Calculated properties

B2NSb (space group P-6m2)
functional: rVV10
volume of the unit cell: 65.33 Å³
number of atoms in the cell: 4
volume per atom: 16.33 Å³

Na3BrI2 (space group Cm)
functional: MACE-MPA-0 (machine-learned potential)
unit-cell volume (12 atoms): 509.7 Å³

TaSn (space group P-3m1)
functional: DFT (PBE)
volume of the conventional unit cell (Z = 2): 99.13 Å³

Bi3RuFe2O9 (space group P-3m1)
functional: DFT (PBEsol)
remark: doubtful
unit-cell volume: 174.5 Å³
number of atoms in the cell: 15

nickel sulphate (NiSO4) (space group Cmcm)
functional: r2SCAN+U
unit-cell volume (24 atoms): 257.0 Å³

MoGeSi (space group Cmcm)
functional: r2SCAN meta-GGA
unit cell volume: 170.3 Å³
number of atoms in the cell: 12

Ti3C (space group P63/mmc)
functional: r2SCAN meta-GGA
conventional cell volume (Z = 2): 114.5 Å³

Nb3Ga (space group Pm-3m)
functional: DFT (PBE)
volume of the conventional unit cell: 69.27 Å³
number of formula units Z: 1
volume per atom: 17.32 Å³

C7H8BiBr3Te (space group P21/c)
functional: r2SCAN+rVV10
cell volume (Z = 4): 1266 Å³

La2Ga2Te3Se (space group Pm)
functional: HSE06 hybrid DFT
unit cell volume: 224.4 Å³
number of formula units Z: 1

Ni3AgCuGa3 (space group Pmm2)
functional: TM
remark: doubtful: the cell isn't fully relaxed
volume of the unit cell: 102.3 Å³
number of formula units Z: 1
volume per atom: 12.79 Å³

RbPb2PuO6 (space group R3)
functional: r2SCAN+U
unit-cell volume (hexagonal axes, 30 atoms): 551.4 Å³

Nb6InSn (space group Pm-3)
functional: DFT (PBE)
volume of the conventional unit cell (Z = 1): 150.7 Å³
volume per atom: 18.84 Å³

AgCoF3 (space group P21/m)
functional: r2SCAN+U
unit-cell volume: 124.2 Å³
number of formula units Z: 2
volume per atom: 12.42 Å³

TiSeS (space group P63mc)
functional: r2SCAN+rVV10
volume of the unit cell: 126.8 Å³
number of atoms in the cell: 6

K2AsOF5 (space group I4mm)
functional: MS-PBEl
unit-cell volume (18 atoms): 310.5 Å³